DFT results

| Crystal | Space group | Theory | Calculated band gap in the presence of spin-orbit coupling [eV] |
|---|---|---|---|
| Ta2ZrN4 | Cmcm, #63 | HSE | 0.00 |